Calculated properties

GGA-PBEsol predicts that MgAgZn2 (space group I4/mmm) has a bulk modulus of 81 GPa.
r2SCAN meta-GGA gives Be17 Ta2 (space group R-3m, rhombohedral) a bulk modulus of 148 GPa.
HSEsol gives rubidium tetrachlorocuprate (Rb2CuCl4) (space group Cmce, orthorhombic) a bulk modulus of 18 GPa.
r2SCAN meta-GGA predicts that K3 La1 O8 P2 (space group P21/m, monoclinic) has a bulk modulus of 56 GPa.
r²SCAN+rVV10 gives αII-vanadium oxyphosphate a bulk modulus of 56 GPa.
r2SCAN meta-GGA gives Ca1 Ge2 Mg1 Ni2 (space group P-3m1, trigonal) a bulk modulus of 82 GPa.
r2SCAN meta-GGA predicts that B1 C1 V2 (space group Cmcm, orthorhombic) has a bulk modulus of 282 GPa.
r2SCAN meta-GGA predicts that Y2Co12Si7 (space group P-6) has a bulk modulus of 179 GPa.
r²SCAN+rVV10 gives Cs4SiTe4 (space group P-43m) a bulk modulus of 13 GPa.
r²SCAN+rVV10 gives Pd5Bi2 (space group C2/m) a bulk modulus of 134 GPa.
GGA-PBEsol predicts that Cu2Hg2In2Te3S3 (space group P1) has a bulk modulus of 56 GPa.
r2SCAN meta-GGA predicts that Ag1 La2 Zn16 (space group R3m, rhombohedral) has a bulk modulus of 88 GPa.
PET-OMat-S (machine-learned potential) gives B3 C1 Ni8 (space group P422, tetragonal) a bulk modulus of 249 GPa.
GGA-PBEsol predicts that Al3Mo2Cu (space group P4/mmm) has a bulk modulus of 148 GPa.
r²SCAN+rVV10 predicts that Cr3Si-type V3Ge has a bulk modulus of 201 GPa. Experimentally, it has a bulk modulus of 169.2 GPa (298 K, adiabatic).
r²SCANh, Reuss's bound, as under hydrostatic pressure predicts that calcite-type ferrous carbonate has a bulk modulus of 123 GPa. Experiment gives FeCO3 (R-3c) a bulk modulus of 117 GPa (siderite, 300 K).
r2SCAN meta-GGA gives cesium monofluorophosphate (Cs2PO3F) (space group Pnma, orthorhombic) a bulk modulus of 26 GPa.
r2SCAN meta-GGA gives Ga1 Rh4 Y5 (space group P4/mmm, tetragonal) a bulk modulus of 103 GPa.
GGA-PBEsol gives In1 O2 Sc1 (space group R-3m, rhombohedral) a bulk modulus of 122 GPa.
r2SCAN meta-GGA predicts that Hf1 Pd1 Rh1 Zn1 (space group I-4m2, tetragonal) has a bulk modulus of 183 GPa.
r2SCAN meta-GGA predicts that Co8 Mo1 Nb2 W1 (space group P3m1, trigonal) (remark: doubtful: a missing or small moment may come from starting with too little spin, or none) has a bulk modulus of 275 GPa.
r²SCAN+rVV10 gives Al2 Hg5 Te8 (space group I-4m2, tetragonal) a bulk modulus of 37 GPa.
PET-OMat-S (machine-learned potential) gives AlInSSe2 (space group Cc) a bulk modulus of 22 GPa.
r2SCAN meta-GGA gives K3SnOF5 (space group P21) a bulk modulus of 38 GPa.
r²SCAN+rVV10 predicts that Bi3 Cl4 Gd1 O4 (space group Pmm2, orthorhombic) has a bulk modulus of 60 GPa.
r2SCAN meta-GGA gives Al1 Pd5 Zr1 (space group P4/mmm, tetragonal) a bulk modulus of 165 GPa.
r2SCAN meta-GGA gives Y4Cu3O4S4 (space group I-42m) a bulk modulus of 90 GPa.
r2SCAN meta-GGA gives Fe6 Sn6 Tm1 (space group P6/mmm, hexagonal) a bulk modulus of 105 GPa.
r2SCAN meta-GGA gives Ba1 Mg2 Pb2 (space group P4/nmm, tetragonal) a bulk modulus of 36 GPa.
r2SCAN meta-GGA predicts that Ba3SrY8Cu4O20 (space group Pm) has a bulk modulus of 133 GPa.
r2SCAN meta-GGA gives Cu1 O1 Se1 Y1 (space group P4/nmm, tetragonal) a bulk modulus of 91 GPa.
MACE-MPA-0 (machine-learned potential) gives Cs3 O4 Pt1 (space group I4/mmm, tetragonal) a bulk modulus of 33 GPa.